Simulation summary

r2SCAN+U predicts that FeZnO2 (Fdd2) has a density ρ of 5.25 g/cm³ and an energy above the convex hull of competing phases of 54 meV/atom.
r²SCAN gives Ba3Ho4O9 (R32) a density ρ of 7.53 g/cm³ and an energy above the convex hull of competing phases of 15 meV/atom.
r2SCAN+rVV10 gives InTaF6 (R-3) a density ρ of 5.50 g/cm³, an energy above the convex hull of competing phases of -55 meV/atom and an energy of cohesion of 5.18 eV/atom.
r²SCAN predicts that IrCu2O3 (C2/m) has a density ρ of 8.64 g/cm³, an energy above the convex hull of competing phases of 113 meV/atom, an energy of cohesion of 4.52 eV/atom and a DOS at the Fermi level of 0.31 per eV per atom.
vdW-DF-cx gives AuAgBr2 (Ibam) a density ρ of 7.39 g/cm³.
r2SCAN+rVV10 gives calcium zirconium hexafluoride (R-3) a density ρ of 3.20 g/cm³, an energy above the convex hull of competing phases of 72 meV/atom and an energy of cohesion of 5.81 eV/atom.
PBEsol predicts that TiAgRhRu (F-43m) has a density ρ of 10.21 g/cm³, an average nearest-neighbour interatomic distance of 2.668 Å, a lattice constant a of 6.162 Å and a mean bond length between the Ti site and its 8 nearest neighbours of 2.668 Å.
r²SCAN predicts that Al4Ba3Si2 (P-62m) has a density ρ of 3.64 g/cm³, an energy above the convex hull of competing phases of 0 meV/atom, an energy of cohesion of 3.73 eV/atom and a DOS at the Fermi level of 0.51 per eV per atom.